Simulation summary

## Al₂AsSb [P4̄m2], under uniaxial strain of -1.5% in the [110] direction
HSE results
volume: 25.8 Å³ per atom

## gadolinium oxide (Gd₃O₄) [Pmn2₁]
r²SCAN results
volume: 16.8 Å³ per atom

## HfLa₃Mg₃O₁₂Ta [P1]
r²SCAN results
volume: 12.5 Å³ per atom

## AsAt₃ [R3̄], at a pressure of 6 GPa
DFT-LDA results
volume: 31.8 Å³ per atom